Computed values

compound; space group; system; method; remark; result
delafossite ScCuO2; R-3m; Fe substituting for Cu, 1 in 7; r2SCAN; doubtful: the run may have ended in a false, metastable or unconverged electronic or spin state; ΔE_sub 0.77 eV
Ti₆Au₂ON; Fm3̄m, No. 225; -; r2SCAN; -; "logarithmic volume derivative of the magnetic moment 1.50; hydrostatic bulk modulus 185 GPa"
ZnSe₀.₉₃₇₅S₀.₀₆₂₅/Cd₀.₆₂₅Zn₀.₃₇₅S heterojunction, (001) orientation, at the in-plane lattice constant of GaAs; -; -; HSE06+SOC; -; "conduction band step from ZnSe0.9375S0.0625 to Cd0.625Zn0.375S -0.518 eV; valence band step from Cd0.625Zn0.375S to ZnSe0.9375S0.0625 0.608 eV; calculated E_g(ZnSe0.9375S0.0625) 2.340 eV; calculated E_g(Cd0.625Zn0.375S) 2.430 eV"
SrY₂Si₃O₁₀; P1̄, No. 2; Al-for-Si substitution, 2i site, fractional coordinates 0.17, 0.86, 0.33, growth regime where this defect forms most readily; r2SCAN with HSE06 band edges; further charges may be stable; "formation energy (charge +1, Fermi level at VBM) 2.36 eV; formation energy (charge 0, Fermi level at VBM) 1.70 eV; formation energy (charge -1, Fermi level at VBM) 3.23 eV"